First-principles data

r2SCAN meta-GGA predicts that Ca3Ta2O8 [I41/a, No. 88] has a vibrational entropy (50 K) of 16 J/(mol K), a vibrational entropy (100 K) of 65 J/(mol K), a vibrational entropy (200 K) of 172 J/(mol K), a vibrational entropy (298 K) of 263 J/(mol K), a vibrational entropy (600 K) of 459 J/(mol K) and a vibrational entropy (1000 K) of 618 J/(mol K).
r2SCAN meta-GGA predicts that Pd3PtSi4 [Pm, No. 6] has an energy above hull of 2 meV/atom, a cohesive energy of 5.14 eV/atom, a states at Fermi level of 0.25 per eV per atom, an unenhanced Sommerfeld coefficient of 4.64 mJ/(mol K²), a density of 8.76 g/cm³ and a formation energy with spin-orbit coupling of -0.555 eV/atom.
r2SCAN meta-GGA predicts that stannite copper cadmium tin sulfide (Cu2CdSnS4) [I-42m, No. 121] has a lowest optical phonon at the zone centre (negative if imaginary) of 59.32 cm⁻¹, a mean linear thermal expansion coefficient at 300 K of 8.673 10⁻⁶/K, a mean Grüneisen parameter at 300 K of 1.022, a heat capacity at constant pressure at 300 K of 185.12 J/(mol K) and an entropy at 298.15 K of 271.84 J/(mol K).
r2SCAN meta-GGA predicts that Ti4Co8Ga3Ge [R-3m] has an energy above hull of 10 meV/atom, a cohesive energy of 4.81 eV/atom, a states at Fermi level of 0.32 per eV per atom, an unenhanced Sommerfeld coefficient of 12.2 mJ/(mol K²) and a density of 8.00 g/cm³.
r2SCAN+U gives InCrO4 [Cmcm, No. 63] an isochoric heat capacity (50 K) of 18.6 J/(mol K), an isochoric heat capacity (100 K) of 48.6 J/(mol K), an isochoric heat capacity (200 K) of 89.4 J/(mol K), an isochoric heat capacity (298 K) of 111.0 J/(mol K), an isochoric heat capacity (600 K) of 136.2 J/(mol K) and an isochoric heat capacity (1000 K) of 144.6 J/(mol K).
r2SCAN meta-GGA gives Y2Pd [I4/mmm] an energy above hull of 66 meV/atom, a cohesive energy of 4.67 eV/atom, a states at Fermi level of 0.65 per eV per atom, an unenhanced Sommerfeld coefficient of 4.59 mJ/(mol K²) and a density of 6.23 g/cm³.
r2SCAN meta-GGA predicts that SrRh6Bi4 [P-6m2, No. 187] has an energy above hull of 62 meV/atom, a cohesive energy of 4.19 eV/atom, a states at Fermi level of 0.51 per eV per atom, an unenhanced Sommerfeld coefficient of 13.2 mJ/(mol K²), a density of 11.64 g/cm³ and a formation energy with spin-orbit coupling of -0.171 eV/atom.
r2SCAN meta-GGA gives Sc2RuPd [P4/mmm, No. 123] an energy above hull of 0.0 meV/atom, a cohesive energy of 5.46 eV/atom, a states at Fermi level of 0.26 per eV per atom, an unenhanced Sommerfeld coefficient of 2.44 mJ/(mol K²) and a density of 7.27 g/cm³.
PBEsol+DMFT gives Ti2Ag2CoCuAl2 [P-4m2] an electronic heat capacity coefficient γ of 17.176 mJ/(mol K²).
a learned potential, harmonic, on a structure that the potential relaxed and DFT didn't predicts that Ca2Ta2O7 (calcium pyrotantalate) [C2/m, No. 12] has a ratio of the lowest phonon gap's upper edge to its lower (1 if there is no gap) by a learned potential of 1.28, a zero-point energy by a learned potential of 67.2 meV per atom and a vibrational entropy at 298 K by a learned potential of 232 J/(mol K).
r2SCAN+rVV10 gives non-crystalline Si19.2Y10.8La6.1O63.8 (remark: a learned potential made the glass) a vibrational entropy at 300 K of 2.18 k_B per atom and a zero-point energy of 83.5 meV/atom.
r2SCAN meta-GGA gives Ba4AgAu [P4/mmm, No. 123] an energy above hull of 53 meV/atom, a cohesive energy of 2.73 eV/atom, a states at Fermi level of 0.88 per eV per atom, an unenhanced Sommerfeld coefficient of 12.42 mJ/(mol K²), a density of 5.48 g/cm³ and a formation energy with spin-orbit coupling of -0.332 eV/atom.